Crystal	Space group	Method	Remark	Result
Ag2MgGeO4	I-4, tetragonal	DFT (r2SCAN)	signs depend on the cell's orientation	piezoelectric coefficient e14 0.46 C m⁻²; piezoelectric coefficient e15 -0.04 C m⁻²; piezoelectric coefficient e31 -0.27 C m⁻²; piezoelectric coefficient e36 0.21 C m⁻²
P63/mmc Mo2GaC(10-10) on Pnma YF3(010)	-	r2SCAN+rVV10 with HSE06 band edges	this method failed a lab check: a barrier's change between two metals on one substrate	electron barrier height 2.98 eV; hole barrier height 7.33 eV
UNi4In	F-43m, cubic	DFT (r2SCAN)	-	U-6d N(EF) per eV per U atom 0.33; U-5f N(EF) per eV per U atom 1.57; Ni-3d N(EF) per eV per Ni atom 0.79; In-5s N(EF) per eV per In atom 0.014; In-5p N(EF) per eV per In atom 0.39
MoGa2Si	C2/c, monoclinic	DFT (r2SCAN)	-	density 6.09 g/cc; decomposition energy (negative if stable) 113 meV atom⁻¹; cohesive energy 4.17 eV per atom; total DOS at the Fermi energy 0.20 per eV per atom